InBiS$_{2}$ (indium bismuth sulfide) (#166) by HSE06 (remark: doubtful: the gap is so narrow that the bands may be inverted) => CBM effective mass 0.11 m0
Mg$_{4}$CdZnO$_{6}$ (magnesium cadmium zinc oxide) (#6) by PBEsol => CBM effective mass 0.36 m0